First-principles data

## BaAu$_2$Ge$_2$ (I4/mmm)
r2SCAN results
density: 9.83 g cm⁻³
decomposition energy (negative if stable): 9 meV atom⁻¹
cohesive energy: 3.85 eV per atom
total density of states (TDOS) at E$_F$: 0.35 per eV per atom

## KBaBi (P-62m)
r2SCAN+rVV10 results
density: 5.08 g cm⁻³
decomposition energy (negative if stable): 59 meV atom⁻¹
cohesive energy: 2.78 eV per atom